Simulation summary

Q: What does r²SCAN give for HfPd5Cu2 (I4/mmm)?
A: The L* value is 82, the CIELAB red-green coordinate a* is -3, the yellowness (b*) is 0.00 and the chroma C* is 3.

Q: What does r²SCAN give for a-Ti75Al25 (remark: a learned potential made the glass; some cells are partly ordered; this method failed its lab check)?
A: The total thermal conductivity at 300 K is 4.33 W/mK, the electronic thermal conductivity at 300 K is 3.49 W/mK and the phononic thermal conductivity kph at 300 K is 0.84 W/mK.

Q: What does r²SCAN+rVV10 give for K2CdSb(SH)S3 (P-1)?
A: The m*h (3° off [011]) is 1.3 m_0, the effective mass of holes at 3° to the bc-plane normal is 3.3 m_0 and the m*h (10° off [01−1]) is 21 m_0.

Task: estimate the r²SCAN result for tetragonal GeP (I4mm).
Answer: formation enthalpy 0.08 eV/atom
When GeP (C2/m) is measured, the formation enthalpy is -21 kJ/mol (298.15 K).

Q: What does PBEsol+DMFT give for Hf2MnTe4 (C2/m)?
A: The highest long-lived on-site d-electron moment in the paramagnetic (PM) phase is 3.861 Bohr magnetons and the largest equal-time local magnetic moment of any d shell is 3.932 Bohr magnetons.

Task: estimate the optB86b-vdW result for a neutral S vacancy defect (site 1 of 2) in Ge8S3Se5 (P1) (32-atom host supercell).
Answer: theoretical largest spacing between adjacent energy levels near the Fermi level 0.518 eV and theoretical highest occupied to lowest unoccupied eigenvalue gap 0.518 eV

Q: What does r²SCAN+U give for Sr3Cr(BO3)3 (R-3)?
A: The first-neighbor distance r(B–O) is 1.36 Å, the first-neighbor distance r(Cr–O) is 1.98 Å and the first-neighbor distance r(Sr–O) is 2.52 Å.

Task: estimate the r²SCAN+U+rVV10 result for RbNiRuCl6 (P312).
Answer: hole effective mass in the ab plane 9.7 m_0 and hole effective mass along the c axis 37 m_0

Q: What does HSE06 give for the (01-18) InAlAs2 surface (R3m) (As termination above InAlAs, from the bulk band edges)?
A: The surface EA is 3.95 eV.

Q: What does r²SCAN+rVV10 give for the SrHg (110)/Ba2ZnN2 (001) interface?
A: The shortest nearest-neighbor distance across the interface is 2.47 Å and the interface dipole is 1.98 eV.

Task: estimate the r²SCAN result for NbSiAs (P4/nmm).
Answer: Tc assuming an effective Coulomb repulsion μ* of 0.10 0.00 K and Tc assuming an effective Coulomb repulsion μ* of 0.16 0.00 K

Task: estimate the r²SCAN+rVV10 result for Hg2NpO4 (P-1).
Answer: effective mass of electrons along the crystallographic a axis 1.9 m_0, effective mass mn* for electrons 16° away from [01−1] 16 m_0 and effective electron mass at 18° to the b* axis 18 m_0

Task: estimate the r²SCAN result for Sr3Zn2In (P4/mmm).
Answer: ħω_p (intraband, unscreened) 4.75 eV, minimum unscreened plasma energy over polarizations 4.24 eV, lowest volume plasmon energy Ep 9.97 eV, LSPR quality factor −ε′/ε″ (λ = 633 nm) 0.60, fraction of incident sunlight absorbed by an opaque specimen 33 % and visible light transmittance of a 10 nm film 37 %

Task: estimate the HSE06 result for Rb2Pu(PO4)2 (P-3).
Answer: theoretical Eg 3.29 eV

Task: estimate the r²SCAN result for LiPbF3 (R3c).
Answer: Vzz(F) 2.52 ×10²¹ V/m² and ηQ(F) 0.97

Task: estimate the HSE06 result for RuPt (P4/mmm).
Answer: DOS within ~0.4 eV of EF 1.032 states/eV per atom and highest phonon frequency at q = 0 for the cell used in the calculation 218.2 1/cm

Q: What does r²SCAN+rVV10 give for LiScZrON2 (Imm2)?
A: The mass density is 4.62 g/cm³ and the energy of cohesion is 6.34 eV/atom.

Q: What does r²SCAN give for Mn3Ru4Al (Pmmm)?
A: The shear modulus G is 112 GPa, the modulus of elasticity is 286 GPa, the transverse contraction ratio is 0.27, the mass density is 9.28 g/cm³, the B is 211 GPa and the universal anisotropy index A^U is 1.0.

Task: estimate the r²SCAN result for La4Rh2In5 (P2/m).
Answer: ε′(633 nm) -6.1 and imaginary dielectric function ε2(633 nm) 17

Q: What does r²SCAN with HSE06 band edges give for N on O's site in Gd2S3-type Y2O3 (Pnma) (site 4c at 0.13 0.25 0.78)?
A: The zero-phonon energy for electron capture at a centre of charge 0 is 2.23 eV.

Q: What does r²SCAN shifted to the HSE06 gap give for Zn2HfO4 (C2/m)?
A: The real part of the refractive index at 589 nm with the electric field 36° off the a axis is 1.90, the refractive index at 589 nm at 18° to the c axis is 1.94 and the refractive index nb at 589 nm is 1.96.

Q: What does r²SCAN give for Sr2MgIr3Sn4 (P-4m2)?
A: The bulk modulus K is 94 GPa.

Task: estimate the r²SCAN result for Ti17Al12 (I-43m).
Answer: V/N 16.6 Å^3/atom

Q: What does r²SCAN with spin–orbit coupling give for hole transport in K3BAs2 (C2/c)?
A: The peak relaxation-time-normalized power factor at 300 K with S at least 100 μV K⁻¹ in absolute value is 4.7 ×10¹⁰ W/(m K² s).